DFT results

DFT (r2SCAN) run on Mo2FeB2 in P4/mbm finished: rms displacement of Mo along c at 298 K = 0.046 angstrom, u_rms,⊥c(Mo, 298 K) = 0.047 angstrom, rms displacement of Fe along c at 298 K = 0.065 angstrom, u_rms,⊥c(Fe, 298 K) = 0.052 angstrom, rms displacement of B along c at 298 K = 0.060 angstrom, u_rms,⊥c(B, 298 K) = 0.065 angstrom